According to PBEsol+DMFT, a (0001) slab of Rh₇Co₂ in P-31m, #162 (12.8 Å slab) (remark: not the ground state) has an electronic specific-heat coefficient γ of 84.510 mJ/(mol K²).

Experimentally, Ti (P63/mmc) has a Sommerfeld coefficient of 3.34 mJ/(mol K²) (low-temperature calorimetry). According to PBEsol+DMFT, α-titanium (Ti) has an electronic specific-heat coefficient γ of 2.594 mJ/(mol K²).

According to PBEsol+DMFT, Ba₃Ni₂O₆ in I4/mmm, #139 (-2.4% isotropic strain within the (100) plane) has an electronic specific-heat coefficient γ of 52.29 mJ/(mol K²).

According to PBEsol+DMFT, VAuGa in P-62m, #189 (same cell size and shape as VIrGa) has an electronic specific-heat coefficient γ of 26.958 mJ/(mol K²).